First-principles data

LuMgSn2 (P4/nmm) by DFT-PBEsol => volume of the unit cell 187.2 Å³, number of formula units Z 2, volume per atom 23.40 Å³
sodium lanthanum titanate (P4/mmm) by DFT-r2SCAN => volume of the unit cell (10 atoms) 116.7 Å³, volume per atom 11.67 Å³